Computed values

Crystal; Symmetry; Theory; Remark; Result
Lu6WO12; R-3; r2SCAN; -; "phonon cut-off frequency ν_max 808 1/cm; ⟨ω_ph⟩ 329 1/cm; Debye temperature from the mean phonon frequency 632 K; width of the largest phonon bandgap 97 1/cm; phonon zero-point energy E_ZP 61.3 meV/atom; specific heat at constant volume at 298 K 0.262 J g⁻¹ K⁻¹"
ZrNbP; Pnma; r2SCAN; -; "phonon cut-off frequency ν_max 386 1/cm; ⟨ω_ph⟩ 231 1/cm; Debye temperature from the mean phonon frequency 444 K; width of the largest phonon bandgap 35 1/cm; phonon zero-point energy E_ZP 43.0 meV/atom; specific heat at constant volume at 298 K 0.311 J g⁻¹ K⁻¹"
tetragonal inverse spinel Mg2SnO4; -; r2SCAN; -; "phonon cut-off frequency ν_max 718 1/cm; maximum ω_LO(Γ) 718 1/cm; ⟨ω_ph⟩ 390 1/cm; Debye temperature from the mean phonon frequency 748 K; width of the largest phonon bandgap 0 1/cm; phonon zero-point energy E_ZP 72.5 meV/atom"
monoclinic copper oxide Cu2O; P21/m, monoclinic; r2SCAN; "has imaginary modes; may be too low, without LO-TO splitting"; phonon cut-off frequency ν_max 640 1/cm
orthorhombic hafnium titanium oxide HfTiO4; P21212, orthorhombic; r2SCAN; -; "phonon cut-off frequency ν_max 803 1/cm; ⟨ω_ph⟩ 370 1/cm; Debye temperature from the mean phonon frequency 710 K; width of the largest phonon bandgap 21 1/cm; phonon zero-point energy E_ZP 68.9 meV/atom; specific heat at constant volume at 298 K 0.389 J g⁻¹ K⁻¹"
orthorhombic calcium copper oxide CaCu3O4; Cmmm, orthorhombic; r2SCAN; -; "phonon cut-off frequency ν_max 645 1/cm; maximum ω_LO(Γ) 645 1/cm; ⟨ω_ph⟩ 301 1/cm; Debye temperature from the mean phonon frequency 578 K; width of the largest phonon bandgap 0 1/cm; phonon zero-point energy E_ZP 56.1 meV/atom"
orthorhombic barium manganese oxide BaMn2O3; Immm, orthorhombic; r2SCAN+U; -; "phonon cut-off frequency ν_max 570 1/cm; maximum ω_LO(Γ) 570 1/cm; ⟨ω_ph⟩ 251 1/cm; Debye temperature from the mean phonon frequency 481 K; width of the largest phonon bandgap 13 1/cm; phonon zero-point energy E_ZP 46.6 meV/atom"
LiSr4Si4N8F; P4nc; r2SCAN; -; "phonon cut-off frequency ν_max 1124 1/cm; ⟨ω_ph⟩ 437 1/cm; Debye temperature from the mean phonon frequency 839 K; width of the largest phonon bandgap 241 1/cm; phonon zero-point energy E_ZP 81.3 meV/atom; specific heat at constant volume at 298 K 0.520 J g⁻¹ K⁻¹"
monoclinic zinc tantalum oxide Zn2Ta2O7; C2/c, monoclinic; r2SCAN; has imaginary modes; "phonon cut-off frequency ν_max 968 1/cm; maximum ω_LO(Γ) 968 1/cm"
monoclinic calcium copper fluoride CaCuF5; C2/c, monoclinic; r2SCAN; -; "phonon cut-off frequency ν_max 647 1/cm; maximum ω_LO(Γ) 647 1/cm; ⟨ω_ph⟩ 278 1/cm; Debye temperature from the mean phonon frequency 533 K; width of the largest phonon bandgap 30 1/cm; phonon zero-point energy E_ZP 51.7 meV/atom"
monoclinic Cu2(OH)3Cl; P21/m, monoclinic; r2SCAN+rVV10; -; "phonon cut-off frequency ν_max 3645 1/cm; maximum ω_LO(Γ) 3645 1/cm; ⟨ω_ph⟩ 767 1/cm; Debye temperature from the mean phonon frequency 1471 K; width of the largest phonon bandgap 2527 1/cm; phonon zero-point energy E_ZP 142.7 meV/atom"
trigonal magnesium mercury sulfide MgHgS2; P3m1, trigonal; r2SCAN; -; "phonon cut-off frequency ν_max 379 1/cm; maximum ω_LO(Γ) 378 1/cm; ⟨ω_ph⟩ 194 1/cm; Debye temperature from the mean phonon frequency 373 K; width of the largest phonon bandgap 14 1/cm; phonon zero-point energy E_ZP 36.1 meV/atom"